| crystal | symmetry | case | functional | average Poisson strain [%] |
|---|---|---|---|---|
| W$_{2}$S$_{3}$Te | P3m1, trigonal | ε_[11-20] = -1%, uniaxial | r2SCAN+D3(BJ) | 0.164 |